Calculated properties

With r2SCAN+rVV10, we obtain for CuGe$_2$Se$_4$ (P$\bar{4}$2m) an average Bader charge of Cu of 0.41 e, an average Bader charge of Ge of 0.85 e and an average Bader charge of Se of -0.53 e.
With r²SCAN, we obtain for the V-W-Cr compound V$_2$W$_3$Cr$_4$ (P$\bar{3}$m1) an average Bader charge of V of 0.79 e, an average Bader charge of W of -0.61 e and an average Bader charge of Cr of 0.06 e.